amorphous AlN, Ni on Al's site | HSE06 (remark: this method missed its lab check in oxides; a learned potential made the glass; only 2 of 6 sites gave a value) | spread (1σ) across sites of the vertical defect level above E_v for charge +1 to 0 0.20 eV
amorphous HfAl2O5, Bi on Al's site | HSE06 (remark: this method missed its lab check; a learned potential made the glass) | spread (1σ) across sites of the vertical defect level above E_v for charge +2 to +1 0.28 eV | spread (1σ) across sites of the vertical defect level above E_v for charge +1 to +2 0.36 eV | spread (1σ) across sites of the vertical defect level above E_v for charge +1 to 0 0.35 eV | spread (1σ) across sites of the vertical defect level above E_v for charge 0 to +1 0.43 eV | spread (1σ) across sites of the vertical defect level above E_v for charge -1 to 0 0.53 eV